scheelite-type lithium holmium tetrafluoride was studied in DFT-r2SCAN, where its Li–F nearest-neighbor distance equals 1.88 angstrom and its Ho–F nearest-neighbor distance equals 2.23 angstrom. Within r2SCAN+U, V4Mo2O13 (P1) is found to have a magnetization M of 0.32 μB per atom. Within BEEF-vdW, on RPBE's structures, HfZr5C5 (131) (Cm) (slab: large) is found to have an E_ads(H) from BEEF-vdW of -0.99 eV. SrPdF4 (I4/mcm) (evaluated at temperature T = 600 K) was studied in DFT-r2SCAN, where its phonon frequency below which 50% of the heat is carried for a grain size of 100 nm equals 56 cm-1 and its phonon frequency below which 90% of the heat is carried for a grain size of 100 nm equals 142 cm-1. SrIn2USe4 (P2/m) was studied in r2SCAN+rVV10, where its energy above the hull (EAH) equals 109 meV/atom, its E_coh equals 4.25 eV atom⁻¹, its density ρ equals 6.03 g cm⁻³ and its heat of formation with spin-orbit effects included equals -1.244 eV atom⁻¹. Within DFT-r2SCAN, Ti2Mn4Ge3C3 (C2/c) is found to have an EFG Vzz (Ti) of -0.87 ×10²¹ V/m², a Ti quadrupolar asymmetry parameter ηQ of 0.76, an unsigned quadrupole coupling constant (QCC) of Ti of 5.21 MHz and a highest-frequency Ti NQR line of 1.05 MHz. Within a dielectric-dependent hybrid + SOC, a potassium niobate/BiGa0.25Sc0.75O3 heterostructure (substrate: SrTiO3(001)) is found to have a VBO (KNbO3 relative to BiGa0.25Sc0.75O3) of -0.966 eV, a theoretical bandgap of KNbO3 of 2.983 eV and a theoretical bandgap of BiGa0.25Sc0.75O3 of 3.510 eV. Within r2SCAN+U+rVV10, Cs2CoCl4 (Pnma) is found to have an elastic constant C11 of 32.5 GPa, an elastic constant C12 of 10.8 GPa, an elastic constant C13 of 9.9 GPa, an elastic constant C22 of 29.3 GPa, an elastic constant C23 of 9.1 GPa and an elastic constant C33 of 25.8 GPa. Within DFT-PBEsol, Nb2IrCu (P4/mmm) is found to have an atomic volume of 15.2 Å3/atom. Within AMSET (r2SCAN's bands fitted to HSE06's, with spin-orbit coupling), PbS3 (P2_1/m) is found to have a relative contribution of polar optical phonons to hole scattering in the pure crystal at room temperature of 98 %, a ratio of the maximum p-type power factor along the best axis to the worst-axis power factor at the same carrier concentration (AMSET, 300 K) of 8.5, a p-type PF_max (AMSET, best axis, 300 K) of 15.1 μW/(cm K²), a σ (p = 10¹⁹ cm⁻³, 300 K, AMSET) of 298 S/cm and a μp from AMSET at room temperature and 10¹⁹ holes/cm³ of 186 cm²/Vs. Sr4Ru2CoNiSi4 (Aem2) was studied in DFT-r2SCAN, where its density of states within about 0.4 eV of the Fermi energy equals 0.608 states/eV per atom and its configurational energy (I-42m ordering taken as zero) equals 9.812 meV/atom. La3InO3 (C2/m) was studied in DFT-r2SCAN, where its EFG Vzz (In) equals -20.2 ×10²¹ V/m², its In quadrupolar asymmetry parameter ηQ equals 0.62, its unsigned quadrupole coupling constant (QCC) of In equals 376 MHz and its highest-frequency In NQR line equals 60.7 MHz.